| crystal | symmetry | method | result |
|---|---|---|---|
| Ta15Ru | Pm-3m | r²SCAN | conventional cell volume 283.0 Å³; number of atoms in the cell 16 |
| WVGe | P4/nmm | MACE-MPA-0 (machine-learned potential) | unit cell volume 85.33 Å³; number of formula units Z 2 |
| Ta7B2C6 | Immm | r²SCAN | unit cell volume 318.6 Å³; number of atoms in the cell 30 |
| CsCl-type ZnLa | Pm-3m | PET-OMat-S (machine-learned potential) | unit cell volume 53.13 Å³; number of formula units Z 1 |
| Li2MgCo3O8 | C2/m | r²SCAN+U | volume of the conventional unit cell (Z = 2) 266.6 Å³ |
| AgIn3P2Te2 | P-4m2 | GGA-PBEsol | unit cell volume 232.0 Å³; number of formula units Z 1 |
| LiSrN | Pnma | r²SCAN | conventional cell volume (12 atoms) 198.4 Å³ |
| SrAl2SnO6 | R32 | rigid-ion Morse (force field) | cell volume (hexagonal axes) 315.4 Å³; number of atoms in the cell 30 |
| TiV3Co8Sn4 | Pm-3m | MACE-MPA-0 (machine-learned potential) | volume of the unit cell 217.2 Å³; number of atoms in the cell 16; volume per atom 13.57 Å³ |
| PdNiGeSi | Pm | DFT-LDA | conventional cell volume (8 atoms) 108.3 Å³; volume per atom 13.54 Å³ |
| Be2SeS | Cmmm | PET-OMAD-S (machine-learned potential) | cell volume V 259.5 Å³; number of formula units Z 4 |
| RuPtCuAl | Pmmm | BEEF-vdW | cell volume V (4 atoms) 55.30 Å³ |
| HfTaNbN3 | I4mm | MACE-MPA-0 (machine-learned potential) | volume of the conventional unit cell (Z = 2) 135.7 Å³ |
| Ag2Hg3US6 | C2/m | r²SCAN+rVV10 | cell volume (24 atoms) 555.4 Å³ |
| SrPb2O3 | Pnma | HSE06+D3 | unit cell volume 469.2 Å³; number of atoms in the cell 24 |
| Nb6VPt | Pm-3 | vdW-DF-cx | unit cell volume (8 atoms) 134.9 Å³ |
| Ti2CAs | P63/mmc | BEEF-vdW | volume of the unit cell (Z = 2) 107.0 Å³ |
| Ga3P2Sb | I-4m2 | GGA-PBEsol | unit cell volume 272.2 Å³; number of formula units Z 2 |
| Hf3Zr3GeSi2 | P-62m | DFT-LDA | cell volume V (9 atoms) 167.6 Å³; volume per atom 18.62 Å³ |
| Ni2InSb | Pmn21 | DFT-LDA | unit cell volume (Z = 2) 125.1 Å³ |
| CsIrF6 | R-3 | r²SCAN | unit cell volume (hexagonal axes, 24 atoms) 424.8 Å³ |
| BiSb7O4S8 | I4mm | r²SCAN+D3(BJ) | unit cell volume 796.4 Å³; number of atoms in the cell 40; volume per atom 19.91 Å³ |
| Ba24Nb15TeO64 | R3m | r²SCAN | cell volume (hexagonal axes, 312 atoms) 5454 Å³ |
| La2PbHfO6 | R-3 | r²SCAN | cell volume (hexagonal axes) 485.5 Å³; number of atoms in the cell 30 |
| Rb2SnZn2Te4 | C2/m | GGA-PBEsol | cell volume V 594.9 Å³; number of atoms in the cell 18 |
| ordered Cu2SiSe2.5S0.5 | Cm | GGA-PBEsol | unit cell volume (24 atoms) 475.6 Å³ |
| Y2CuSi3 | P6/mmm | r²SCAN | cell volume 224.4 Å³; number of atoms in the cell 12 |
| VRh | P4/mmm | GGA-PBEsol | conventional cell volume 26.37 Å³; number of formula units Z 1 |
| Li3TaTe4 | P-43m | r²SCAN+rVV10 | volume of the conventional unit cell (Z = 1) 277.1 Å³ |
| CsScGeCl6 | P312 | r²SCAN+rVV10 | conventional cell volume (9 atoms) 296.6 Å³ |
| YRhPdP2 | I-4m2 | r²SCAN | unit-cell volume 159.6 Å³; number of formula units Z 2 |
| aluminum diboride (AlB2) | P6/mmm | PET-MAD-S 1.6 (machine-learned potential) | unit cell volume 25.10 Å³; number of atoms in the cell 3 |